Computed values

formula, space group, functional, result
petedunnite (CaZnSi2O6), C2/c, LDA, unit cell volume (Z = 4) 429.6 Å³
Pt₂ZrS₂Te₄, "P3m1, trigonal", r2SCAN+rVV10, volume of the unit cell (9 atoms) 217.7 Å³
In₂S₃, "P2₁/m, monoclinic", PBEsol, volume of the conventional unit cell 227.0 Å³; number of formula units Z 2
Hf3C2N, I4/mmm, HISS, cell volume V 145.3 Å³; number of formula units Z 2; volume per atom 12.11 Å³
Sc₂TeSe, "P1, triclinic", SevenNet-l3i5 (machine-learned potential), unit cell volume 371.5 Å³; number of atoms in the cell 16
PtIrW₂, "Pmm2, orthorhombic", PBE, unit cell volume (Z = 1) 61.31 Å³
BiSb₃STe₅, "Pm, monoclinic", MACE-MPA-0+D3(BJ) (machine-learned potential), cell volume V (Z = 1) 308.3 Å³
ilmenite-type SnMgO₃, "R3̄, rhombohedral", HSE06, cell volume (hexagonal axes) 337.5 Å³; number of formula units Z 6